Calculated properties

When Cd_Ti (7-fold site) in tetragonal Ti₅Se₄ (I4/m) (1 in 15) is calculated with DFT (PBEsol), the density of states within about 0.4 eV of the Fermi energy is 0.718 states/eV per atom.